When the Pt3Ga/gallium nitride (0001) interface is calculated with r2SCAN with HSE06 band edges (remark: this method failed its lab check), the electron barrier is 1.53 eV and the hole barrier is 1.62 eV.

We ran DFT (PBEsol) on InTi2C in R-3m and found that its formation energy is -0.73 eV per atom.

We ran r2SCAN+rVV10 on BiInS3(100) surface in P2_1/m, No. 11 (terminated by S over InS) and found that its surface energy is 0.36 J/m².

When Cu9Au2Ge in P4/mmm is calculated with r2SCAN meta-GGA, the colour CIELAB (L*) is 84, the colour CIELAB (a*) is 1, the colour CIELAB (b*) is 5 and the colour CIELAB (C*) is 5.

We ran HSE06 hybrid DFT on Cu2MgSiSe2Te2 in C2 and found that its electron effective mass is 0.16 electron masses.

We ran r2SCAN+rVV10 with HSE06 band edges on Pnma IrGe(011) on Fm-3m PbSe(110) (remark: this method failed a lab check: a barrier's change between two metals on one substrate) and found that its hole barrier is 0.446 eV.

We ran r2SCAN meta-GGA on Ag3CuS3 in P6_3/m, No. 176 (spin polarization neglected) and found that its volume is 25.8 Å³ per atom.

We ran r2SCAN+rVV10 on Cmcm YSi(001) on I-43d Sc4C3(110) and found that its shortest distance across is 2.01 Å.

We ran HSE06 hybrid DFT on Hf5AlC2 in P-6m2, No. 187 and found that its density of states within about 0.2 eV of the Fermi level is 0.234 states/eV per atom.

When the 119Sn Mössbauer spectrum of ZrSn(BO3)2 in R-3, No. 148 is calculated with r2SCAN meta-GGA, the isomer shift against CaSnO3 or SnO2 (Sn) is 4.56 mm/s, the quadrupole splitting (Sn) is 0.20 mm/s, the field gradient Vzz (Sn) is -2.40 ×10²¹ V/m² and the field gradient's asymmetry (Sn) is 0.00.

When Tl2Ag2SnTe4 in Fmm2, No. 42 is calculated with r2SCAN+rVV10, the hole mass (along b) is 0.17 m_e, the hole mass (along c) is 1.1 m_e and the hole mass (along a) is 2.5 m_e.

We ran r2SCAN meta-GGA on LiEuCu2As2 in P-3m1 and found that its density is 7.02 g/cm³, its energy above competing phases is -30 meV/atom, its cohesive energy is 3.63 eV/atom and its states at Fermi level is 0.57 per eV per atom.

We ran r2SCAN+rVV10 on half-Heusler LiMgBi in F-43m, No. 216 and found that its bulk over shear modulus is 1.40, its longitudinal sound speed is 3.67 km/s, its transverse sound speed is 2.22 km/s, its mean sound speed is 2.46 km/s, its Debye temperature is 248 K and its minimum lattice thermal conductivity is 0.52 W/(m K).

When CaZn2Ti2O7 in Imm2, No. 44 (for T = 600 K) is calculated with r2SCAN meta-GGA, the cubic forces at classical thermal displacements percent of harmonic is 23, the four phonon percent of heat carrying phonons scattering is 12 and the tunnelling percent of conductivity is 25.

When Sc2CuSi3(110) surface in Fmmm, No. 69 is calculated with r2SCAN meta-GGA, the work function is 4.22 eV.

We ran HSE06 hybrid DFT on LiErS2 in R-3m, No. 166 (remark: 4f levels left out) and found that its theoretical band gap is 2.92 eV.

When CrAl5 in R-3c, No. 167 is calculated with r2SCAN meta-GGA, the magnetic moment is 0.00 μB per atom.

When the (Mo_Sr + Sr_Mo) defect complex in scheelite-type SrMoO4 (charge: 0) is calculated with r2SCAN meta-GGA (remark: ends as another defect, in which an exchanged atom lies far from the site that it was given), the energy to exchange two nearby atoms is 6.39 eV.

When MgAu2F8 in C2/m, No. 12 is calculated with r2SCAN+rVV10, the hole density of states mass is 13 m_e, the effective density of valence states at 300 K is 1.2e+21 per cm³ and the distance to the next valence band is 0.06 eV.

When LaSeF in P-6m2, No. 187 is calculated with DFT-LDA, the elastic constant C13 is 40.94 GPa, the elastic constant C33 is 149.9 GPa, the elastic constant C44 is 43.05 GPa, the Poisson's ratio (Hill average) is 0.285, the longitudinal speed of sound in a polycrystal is 4.951 km/s and the transverse speed of sound in a polycrystal is 2.716 km/s.

We ran HSE06 hybrid DFT on MnBrCl2 in C2/m and found that its theoretical band gap is 1.87 eV.

We ran r2SCAN+rVV10 with HSE06 band edges on a vacant cadmium site (Va_Cd) in ordered Cd0.5Zn0.5Se in Cm, No. 8 (at (0, 0, 0), Wyckoff 2a) and found that its unpaired electrons (charge +2) is 0.00, its unpaired electrons (charge -1) is 1 and its unpaired electrons (charge -2) is 0.00.

When a cubic cadmium selenide (110)/dysprosium oxide (110) stack is calculated with r2SCAN+rVV10 with HSE06 band edges (remark: 4f levels left out), the valence offset (film less substrate) is 1.10 eV and the conduction offset (film less substrate) is -3.00 eV.

We ran HSE06 hybrid DFT on the complex formed by gallium substituting for aluminum and sulfur substituting for nitrogen (Ga_Al–S_N) in w-AlN (remark: shallow levels aren't counted) and found that its highest stable charge is 1 e and its lowest stable charge is -1 e.